DFT results

We ran r²SCAN on AgGaCl₄ (No. 63) and found that its crystallographic density D_x is 3.36 g/cc and its cohesive energy per atom is 2.95 eV atom⁻¹.
We ran GGA-PBE on NbBeSi (No. 129) and found that its modulus of rigidity (G) is 96 GPa and its Young's modulus E is 242 GPa.
We ran r2SCAN+U+rVV10 on RbNaMn₂O₄ (No. 59) and found that its maximum local magnetic moment is 3.32 Bohr magnetons, its μ_0M_s is 0.00 T and its ferromagnetic stabilization energy relative to the lowest competing magnetic order is -62 meV per magnetic atom.
We ran r²SCAN on CeIr₆B₅ (No. 174) and found that its crystallographic density D_x is 15.31 g/cc, its cohesive energy per atom is 6.74 eV atom⁻¹ and its DOS at E_F is 0.388 per eV per atom.
We ran r²SCAN on LiReGa₂ (No. 139) and found that its formation energy is -0.10 eV atom⁻¹.
When Sc₃TaN₄ (No. 221) is calculated with r²SCAN, the crystallographic density D_x is 7.04 g/cc, the cohesive energy per atom is 6.87 eV atom⁻¹ and the DOS at E_F is 0.195 per eV per atom.
When AgBiSn₂Se₄ (No. 10) is calculated with HSEsol, the magnetic moment is 0.00 μB/atom.
When Y₇ScO₁₂ (No. 24) is calculated with r²SCAN, the magnetic moment is 0.00 μB/atom.
When Na₃AgO₂ (No. 72) is calculated with HSE, the calculated direct band gap is 2.50 eV.
When NaLiV₂O₆ (No. 5) is calculated with r²SCAN, the crystallographic density D_x is 2.93 g/cc, the energy above the convex hull of competing phases is 11 meV/atom and the cohesive energy per atom is 5.42 eV atom⁻¹.
We ran r2SCAN+D3(BJ) on Li₈TeS₃ (No. 221) and found that its electron band mass is 0.39 m₀.
We ran r2SCAN+rVV10 on BaZnSe₂ (No. 62) and found that its crystallographic density D_x is 5.39 g/cc and its cohesive energy per atom is 3.91 eV atom⁻¹.
We ran SevenNet-l3i5 (machine-learned potential) on Ga₄AlAs₃Sb₂ (No. 8) and found that its lowest zone-center optical phonon frequency (negative if imaginary) is 55.06 cm-1.
When ThSb₂ (No. 139) is calculated with phonons alone in r2SCAN, at 300 K, the r2SCAN electron mean free path at room temperature is 10.5 nm.
When Tl₂ThF₆ (No. 189) is calculated with optB86b-vdW, the formation energy is -3.21 eV atom⁻¹.
When Nd8Ti8O19Se9 (C2/m) is calculated with r²SCAN, the formation energy is -2.98 eV atom⁻¹.